Computed values

Crystal & Theory & Remark & Result \\
\hline
Ga$_{2}$AsP(100) [zincblende (110)] with a SiC$_{2}$N$_{4}$(110) overlayer & r2SCAN+rVV10 with HSE06 band edges & - & valence offset (film less substrate) -1.92 eV; conduction offset (film less substrate) 1.88 eV \\
Ag$_{2}$SeO$_{4}$(011) with an InGaAs$_{2}$(100) [zincblende (110)] overlayer & r2SCAN+rVV10 with HSE06 band edges & - & valence offset (film less substrate) 1.74 eV; conduction offset (film less substrate) 0.267 eV \\
trigonal La$_{2}$O$_{3}$(0001) with a PbSe(111) overlayer & r2SCAN+rVV10 with HSE06 band edges & - & valence offset (film less substrate) 2.56 eV; conduction offset (film less substrate) -2.41 eV \\
ferroelectric orthorhombic HfO$_{2}$(210) with a Ta$_{2}$O$_{5}$(100) overlayer & r2SCAN+rVV10 with HSE06 band edges & - & valence offset (film less substrate) -0.30 eV; conduction offset (film less substrate) -1.65 eV \\
rhombohedral ZnCO3(10-14)/tetragonal K2PtCl4(001) interface & r2SCAN+rVV10 with HSE06 band edges & - & valence offset (film less substrate) -3.89 eV; conduction offset (film less substrate) -1.12 eV \\
GeSe(100) with an InPO$_{4}$(001) overlayer & r2SCAN+rVV10 with HSE06 band edges & - & valence offset (film less substrate) -2.60 eV; conduction offset (film less substrate) 0.597 eV \\
Pm-3m Ca3SnO(110) on P-4m2 AlInAs2(112) [zincblende (110)] & r2SCAN+rVV10 with HSE06 band edges & - & valence offset (film less substrate) 1.20 eV; conduction offset (film less substrate) 0.04 eV \\
MgAl$_{2}$C$_{2}$(0001) with an InF$_{3}$(01-12) overlayer & r2SCAN+rVV10 with HSE06 band edges & - & valence offset (film less substrate) -5.99 eV; conduction offset (film less substrate) -2.08 eV \\
CaO$_{2}$(001) with a Sc$_{2}$O$_{3}$(100) overlayer & r2SCAN+rVV10 with HSE06 band edges & - & valence offset (film less substrate) 0.08 eV \\
SnF$_{4}$(001) with a HgF$_{2}$(110) overlayer, coincidence cell 2 & r2SCAN+rVV10 with HSE06 band edges & - & valence offset (film less substrate) 4.13 eV; conduction offset (film less substrate) 1.08 eV \\
F-43m ZnSe(110) on P-3m1 BaMg2Bi2(10-11) & r2SCAN+rVV10 with HSE06 band edges & - & valence offset (film less substrate) -1.80 eV \\
Ga$_{2}$AsP(100) [zincblende (110)] with a CaF$_{2}$(110) overlayer & r2SCAN+rVV10 with HSE06 band edges & - & valence offset (film less substrate) -5.49 eV; conduction offset (film less substrate) 2.24 eV \\
TaRuSb(110) with a KLaO$_{2}$(10-14) overlayer & r2SCAN+rVV10 with HSE06 band edges & - & valence offset (film less substrate) -2.22 eV; conduction offset (film less substrate) 1.66 eV \\
DyNiSb(110) with a GaSb(110) overlayer, coincidence cell 2 & r2SCAN+rVV10 with HSE06 band edges & 4f levels left out & valence offset (film less substrate) -0.0319 eV; conduction offset (film less substrate) 0.151 eV \\
HfO$_{2}$(011) [Pbca] with a MgNb$_{2}$O$_{6}$(100) overlayer & r2SCAN+rVV10 with HSE06 band edges & - & valence offset (film less substrate) -0.52 eV; conduction offset (film less substrate) -1.34 eV \\
Mg$_{2}$Sn(111) with a rhombohedral InSe(0001) overlayer & r2SCAN+rVV10 with HSE06 band edges & - & valence offset (film less substrate) -1.56 eV; conduction offset (film less substrate) -0.480 eV \\